Calculations on the (101) surface of Y2Ge2O7 [P21/c] with DFT (r2SCAN) yield a surface energy of 1.1 J/m². Calculations on a (110)-oriented surface of ordered Sr0.5Ca0.5O2 [#123] with DFT (r2SCAN) (remark: perhaps lowered by a distortion) yield a surface energy of 0.6 J/m². Calculations on the (001) surface of HgZn3Se4 [I-42m] with r2SCAN+rVV10 yield a surface energy of 0.5 J/m². Calculations on a (010)-oriented surface of Sr2La2MgRuO8 [#2] (outermost layer half a plane of O, subsurface SrLa, O, O, MgRuO2, O, O, SrLa, 2 O, SrLa, O, O, MgRuO2, O, O, SrLa, 2 O and SrLa) with DFT (r2SCAN) yield a surface energy of 1.2 J/m². With r2SCAN+rVV10, we obtain for the (001) surface of Tb2NiBi4 [P-4m2] (no spin) a surface energy of 0.8 J/m². Calculations on a (001)-oriented surface of SbSe2 [#12] with r2SCAN+D4 yield a surface energy of 0.2 J/m². With DFT (r2SCAN), we obtain for the (0001) surface of Ba3SrMg2Te2O12 [R3m] (remark: may be polar) a surface energy of 1.9 J/m². Calculations on a (21-30)-oriented surface of Cu2HfGa [#194] with DFT (r2SCAN) yield a surface energy of 2.0 J/m². With DFT (r2SCAN), we obtain for the (1-10) surface of HfTi7O16 [P1] a surface energy of 1.1 J/m². With r2SCAN+rVV10, we obtain for a (20-1)-oriented surface of ordered AgGaTe1.5S0.5 [#5] a surface energy of 0.5 J/m². Calculations on a (11-20)-oriented surface of KBiSeTe [#160] (8.7 Å film) with DFT (PBEsol) yield a surface energy of 0.3 J/m². With DFT (r2SCAN), we obtain for the (0001) surface of Ni3Pd2 [R-3m] (ending in Pd over Ni) a surface energy of 1.2 J/m². With DFT (r2SCAN), we obtain for a (10-12)-oriented surface of ZrTi2N [#194] a surface energy of 1.9 J/m². With DFT (r2SCAN), we obtain for the (100) surface of TaNb2Ni9 [I4/mmm] (no spin) a surface energy of 2.9 J/m². With DFT (r2SCAN), we obtain for the (0001) surface of Ca3(PO4)2 [R-3] a surface energy of 0.8 J/m². Calculations on the (10-12) surface of LuBO3 [P63/m] with DFT (r2SCAN) yield a surface energy of 1.4 J/m².